r²SCAN+U run on LiMnVF6 [No. 102], temp. 300 K finished: lattice thermal conductivity (κ_l) along [100] = 2.5 W/(m K), lattice thermal conductivity along the b axis = 2.5 W/(m K), κ_L along c = 2.3 W/(m K)
DFT (r2SCAN) run on Zn2GeSiN4 [No. 82] finished: NLO coefficient d_powder = 3.87 pm/V, maximum second-order NLO coefficient d for co-polarized fundamental and SH waves = 5.29 pm/V, Miller's ratio = 0.053 pm/V
r²SCAN+rVV10 run on AgBi2 [C2/m] finished: ε′(633 nm) = -22, Im(ε) at 633 nm = 20
r²SCAN+rVV10 run on NiMnSe4 [P2/m] finished: μ_0M_s = 0.31 T, spin polarisation P(E_F) = 62 %
hybrid DFT (HSE06) run on TaNbCu3Ag3 [No. 99] finished: electronic DOS in a window of about ±0.2 eV centered on the Fermi energy = 0.299 states/eV per atom
DFT (r2SCAN) run on Cu2InBSe4 [No. 121] finished: ΔE_f = -0.3 eV/atom
HSE06 + spin-orbit coupling run on tetragonal SrZrO3 [No. 140], electrons as charge carriers finished: thermoelectric power (TEP) at 600 K with doping of 1e+18 per cubic centimetre = -641 uV/K, thermoelectric power (TEP) at 600 K with doping of 1e+19 per cubic centimetre = -443 uV/K, thermoelectric power (TEP) at 600 K with doping of 1e+20 per cubic centimetre = -252 uV/K, thermoelectric power (TEP) at 600 K with doping of 1e+21 per cubic centimetre = -97 uV/K
DFT (r2SCAN) run on Mg6PtAu2 [No. 189] finished: interband contribution to ε_2 at 3 eV = 6.0, interband contribution to ε_2 at 5 eV = 2.5
DFT (r2SCAN) run on Ti3Pd4In [No. 51] finished: ρ × λ (worst axis) = 23.8 ×10⁻¹⁶ Ω m², current spin polarization = 6 %
HSE12 run on 2H-Si, +1% axial strain along [0001] at fixed cross-section finished: softest optical mode frequency at q = 0 (negative if unstable) = 116.1 cm⁻¹
DFT (r2SCAN) run on CaSc2Pd3 [No. 123] finished: modulus of elasticity in shear = 32.2 GPa, E-modulus = 86.2 GPa, Poisson's ratio σ = 0.34, ρ = 6.49 g/cc, bulk modulus of elasticity = 87.9 GPa, A^U = 0.06
LAK run on ZrGeO4 [No. 88] finished: compression modulus = 218 GPa [experiment: bulk modulus = 238 GPa]